First-principles data

HSE06 gives the (001) surface of Sc5CN4 [I4/m] (9.0 Å film) a D(E) averaged from about 0.2 eV below to about 0.2 eV above EF of 0.374 states/eV per atom.
HISS gives Al3PtNb2 [Cmmm] (+2% equibiaxial strain in (001)) a D(E) averaged from about 0.2 eV below to about 0.2 eV above EF of 0.278 states/eV per atom, a strain energy Es of 6.671 meV atom⁻¹ and a ⟨σ∥⟩ (tension positive) of 3.996 GPa.
HSE06 gives VZr2Ge6 [C222] a D(E) averaged from about 0.2 eV below to about 0.2 eV above EF of 0.287 states/eV per atom.
HSE06 predicts that GaCr3 [Fm-3m] has a D(E) averaged from about 0.2 eV below to about 0.2 eV above EF of 0.335 states/eV per atom, a spin polarization around the Fermi energy of -20.17 % and a largest local magnetic moment (spin contribution) of 3.694 μ_B.